{"formula": "YZnIn", "sg": "Imm2", "xc": "r2SCAN meta-GGA", "mean density of states in a window of roughly ±0.2 eV centred on EF [states/eV per atom]": 0.481}